Computed values

Formula  Space group  Theory  Result
TiRb2Br4I2  C2/m  HSE06  cell volume V (Z = 2) 679.7 Å³; volume per atom 37.76 Å³
FeInCu2Se4  I-42m  PBEsol  cell volume V (Z = 2) 353.1 Å³
Pt4Zr3Sb4  I-42m  r2SCAN  cell volume V (Z = 2) 510.6 Å³
RuNb11  Immm  r2SCAN  cell volume V 421.2 Å³; number of formula units Z 2
nickel monosulfide (NiS)  P63/m  r2SCAN  cell volume V (Z = 6) 218.2 Å³; volume per atom 18.18 Å³
CdAuAgSiS4  I-4  PBEsol  cell volume V 342.6 Å³; number of atoms in the cell 16
CrFe4ZnO8  I-4m2  r2SCAN+U  cell volume V 303.8 Å³; number of formula units Z 2
HgSnBiP  I212121  PBEsol  cell volume V 486.1 Å³; number of atoms in the cell 16
Ga2IrSc  Cmcm  HSE06  cell volume V 269.8 Å³; number of formula units Z 4
AlBP2  P3m1  LC-ωPBE  cell volume V (Z = 1) 61.78 Å³; volume per atom 15.45 Å³
ZnCdO2  Cm  r2SCAN  cell volume V (24 atoms) 336.6 Å³
TaTlCl6  R-3  r2SCAN+rVV10  cell volume V (hexagonal axes, 24 atoms) 625.2 Å³